| compound | space group | system | functional | remark | result | expt. |
|---|---|---|---|---|---|---|
| Ru2Ni2GeSi | P4mm | - | DFT (PBEsol) | - | frequency of the lowest Γ-point optical mode (negative values denote imaginary frequencies) 111.9 1/cm | - |
| AlPt$_4$Ti | Cmmm, No. 65 | - | TM | - | average DOS within approximately ±0.2 eV of the Fermi level 0.434 states/eV per atom | - |
| KNa$_2$O$_9$P$_3$ | P$\bar{1}$, No. 2 | substitutional C impurity at the O site, lattice site 2i, frac. coords [0.15, 0.87, 0.35] | r2SCAN with HSE06 band edges | - | trap level E$_t$ − E$_v$ (+2/+1) 1.10 eV; trap depth E$_c$ − E$_t$ (+2/+1) 6.06 eV; trap level E$_t$ − E$_v$ (-1/-2) 5.35 eV; trap depth E$_c$ − E$_t$ (-1/-2) 1.81 eV | - |
| Mg2In2Sn3 | Cmmm | - | r2SCAN meta-GGA | - | ρλ along the worst axis 13.0 ×10⁻¹⁶ Ω m² | - |
| Ba$_2$BiGe$_3$Pt$_4$ | P$\bar{4}$m2, No. 115 | - | r2SCAN meta-GGA | - | bare Drude plasma energy 3.97 eV; smallest principal Drude plasma energy ħω_p 2.57 eV; energy of the lowest plasmon mode 12.39 eV; localized surface plasmon resonance quality factor −ε$_1$/ε$_2$ at 633 nm 0.15; solar absorptance at zero transmittance 41 %; visible transmittance T$_{vis}$ at a film thickness of 10 nm 28 % | - |
| BaBiIn$_2$ | Cmcm, No. 63 | - | r2SCAN+rVV10 | - | E$_{form}$ -0.58 eV per atom | - |
| AgFSSr | P4/nmm, No. 129 | - | r2SCAN meta-GGA | - | average net Bader charge per Ag atom 0.30 e; average net Bader charge per Sr atom 1.64 e; average net Bader charge per S atom -1.08 e; average net Bader charge per F atom -0.86 e | - |
| 3R-MoSSe | - | antisite S on the Mo sublattice, under the most favorable growth conditions for the defect | r2SCAN+rVV10 with HSE06 band edges | - | formation energy (E$_F$ = E$_g$/2) 3.67 eV | - |
| AlAu$_6$Mg$_8$ | R$\bar{3}$, No. 148 | - | r2SCAN meta-GGA | - | interband ε$_2$ at 0.5 eV 61; interband ε$_2$ at 0.75 eV 29; interband ε$_2$ at 1 eV 28; interband ε$_2$ at 1.25 eV 20; interband ε$_2$ at 1.5 eV 18; interband ε$_2$ at 2 eV 21 | - |
| Hf$_4$Zr$_5$ | I4/mmm, No. 139 | - | r2SCAN meta-GGA | - | E$_{form}$ 0.08 eV per atom | - |
| gamma-O$_7$Si$_2$Y$_2$ | - | substitutional P impurity at the Si site, under the most favorable growth conditions for the defect | r2SCAN with HSE06 band edges | - | formation energy (E$_F$ = E$_g$/2) 0.23 eV | - |
| As$_3$GaO$_9$ | Cc, No. 9 | - | r2SCAN meta-GGA | - | hole effective mass perpendicular to the bc plane 2.3 m_e; hole effective mass along b 17 m_e; m$_h$* (∥ c) 17 m_e | - |
| CaIn$_2$Sn$_6$ | C2/m, No. 12 | - | r2SCAN meta-GGA | - | CIELAB lightness L* 92; a* 0.00; CIELAB yellow-blue coordinate b* 1; chroma C* 1 | - |
| BLiMgO$_3$ | P$\bar{1}$, No. 2 | - | DFT (PBEsol) | - | V/N 9.5 A^3/atom | - |
| BiSbSc$_2$ | P6$_3$/mmc, No. 194 | at p = 2 GPa | r2SCAN meta-GGA | - | frequency of the lowest Γ-point optical mode (negative values denote imaginary frequencies) 60.33 1/cm | - |
| MnAl | I41/amd | - | r2SCAN + SOC | - | magnetic polarization J (spin only) 1.27 T | MnAl (L1_0, P4/mmm): saturation magnetisation 0.704 T (298 K) |
| Al$_5$Ge(100) surface | Cmmm, No. 65 | - | DFT (PBEsol) | - | work function Φ 4.25 eV | - |
| Br$_8$KOsTl$_2$ | P2/m, No. 10 | - | r2SCAN+rVV10 | - | magnetic moment per atom 0.00 Bohr magnetons per atom | - |
| Ti$_2$Zr(10$\bar{1}$2) surface | P6/mmm, No. 191 | - | DFT-LDA | - | specific surface energy 2.18 J m-2 | - |
| CLa$_2$MnMoSi$_2$ | Cm, No. 8 | - | r2SCAN meta-GGA | - | theoretical energy gap 0.00 eV | - |
| WO3 | P6 | - | r2SCAN+U | - | magnetic moment per atom 0.00 Bohr magnetons per atom | - |
| Co$_3$GeSe$_5$ | P2/m, No. 10 | - | r2SCAN meta-GGA | - | minimum Co–Se interatomic distance 2.31 Å; minimum Co–Ge interatomic distance 2.40 Å | - |
| RbTiSe2 | - | (001) film, about 8 Å thick (on the ordered crystal's own axes) | HSE06 hybrid DFT | - | electron affinity (EA) 3.52 eV | - |
| CrUI6 | C2/m | - | r2SCAN+U+rVV10 | - | convex hull distance ΔE$_{hull}$ 43 meV atom⁻¹; crystallographic density D$_x$ 5.38 g/cm^3; DFT+SOC formation energy -0.854 eV per atom | - |
| Ca$_2$FN$_2$ | C2/c, No. 15 | - | r2SCAN + SOC | The undoped crystal's own electrons and holes change the coefficient by 10 μV/K or more up to 10²¹ per cm³ at 300 K, up to 10²¹ at 600 K and up to 10²¹ at 900 K, and the second set's often at heavier doping and lower temperature too. Those values, of which some even have their sign reversed, hang on the overlap, and on giving electrons and holes the same relaxation time. r2SCAN can close a real gap. HSE06 gives these bands no gap | intrinsic σ/τ along the most conductive axis at 300 K 270 ×10¹⁸ per Ω m s; intrinsic σ/τ along the most conductive axis at 600 K 270 ×10¹⁸ per Ω m s; intrinsic σ/τ along the most conductive axis at 900 K 260 ×10¹⁸ per Ω m s; electrical conductivity divided by relaxation time (undoped, second-best conducting axis, 300 K) 120 ×10¹⁸ per Ω m s; electrical conductivity divided by relaxation time (undoped, second-best conducting axis, 600 K) 120 ×10¹⁸ per Ω m s; electrical conductivity divided by relaxation time (undoped, second-best conducting axis, 900 K) 120 ×10¹⁸ per Ω m s | - |
| InO$_6$Sr$_2$Ta | Fm$\bar{3}$m, No. 225 | electron carriers | r2SCAN + SOC | - | maximum PF/τ at 300 K 16 ×10¹⁰ W/(m K² s); maximum PF/τ at 600 K 32 ×10¹⁰ W/(m K² s); maximum PF/τ at 900 K 37 ×10¹⁰ W/(m K² s) | - |
| Ag$_3$Br$_{12}$NpRb$_4$ | Im$\bar{3}$m, No. 229 | - | r2SCAN+U | - | N(E$_F$) 0.17 per eV per atom | - |
| Br$_6$InLiNp | P$\bar{3}$1c, No. 163 | - | r2SCAN+rVV10 | - | ΔE to next VB (same spin) 0.27 eV | - |
| Rh4AlSi3 | R3 | - | r2SCAN meta-GGA | - | reflectivity for light of wavelength 450 nm 47 %; reflectivity for light of wavelength 550 nm 42 %; reflectivity for light of wavelength 633 nm 40 %; reflectivity for light of wavelength 650 nm 40 % | - |
| IInS$_4$Sb$_2$ | C2/m, No. 12 | - | HSE06 hybrid DFT | - | theoretical energy gap 1.43 eV | - |
| CuF$_7$KZr | Cmcm, No. 63 | - | r2SCAN+U | - | largest magnetic moment from the spin density integrated over an atomic sphere 0.80 μ_B; altermagnetic stabilisation energy, min E$_{other}$ − min E$_{AM}$ -22 meV per magnetic atom | - |
| Cl$_6$CsMnNi | C2, No. 5 | - | r2SCAN+U+rVV10 | - | mean atomic spin moment of nickel including its induced spin density 2 μ_B; mean atomic spin moment of manganese including its induced spin density 4 μ_B | - |